Simulation summary

Compound & Symmetry & System & Theory & Remark & Result \\
\hline
RhSbS & Pca21 & - & r²SCAN & - & field gradient Vzz (S) 4.61 ×10²¹ V/m²; field gradient's asymmetry (S) 0.24; quadrupole coupling size (S) 7.73 MHz; highest NQR line (S) 3.90 MHz \\
tetragonal ZnSnAs$_2$(110) with a rhombohedral KHoS$_2$(10$\bar{1}$4) overlayer & - & - & r2SCAN+rVV10 with HSE06 band edges & 4f levels left out & valence offset (film less substrate) -1.18 eV; conduction offset (film less substrate) 1.36 eV \\
PtAlTe4 & C2/m & - & r2SCAN+rVV10 & - & elastic constant (C11) 51.6 GPa; elastic constant (C12) 40.0 GPa; elastic constant (C13) 40.2 GPa; elastic constant (C22) 121 GPa; elastic constant (C23) 27.7 GPa; elastic constant (C33) 103 GPa \\
AlF$_3$ & Cmcm & interstitial H atom ($\mathrm{H_{i}}$) & HSE06 & - & transition level above valence band (+1/0) 7.00 eV; transition level below conduction band (+1/0) 3.25 eV; transition level above valence band (0/-1) 7.44 eV; transition level below conduction band (0/-1) 2.82 eV \\